Calculated properties

GeSc$_2$ in P4/nmm by PET-MAD-S 1.6 (machine-learned potential) → unit-cell volume 125.4 Å³, number of formula units Z 2